DFT results

Na2CuSbS4 (I-4) was studied in r2SCAN, where its unit cell volume equals 387.2 Å³ and its number of atoms in the cell equals 16.
Within PET-MAD-S 1.6 (machine-learned potential), intermetallic Li2CuBi (#63) is found to have a conventional cell volume of 319.0 Å³ and a number of formula units Z of 4.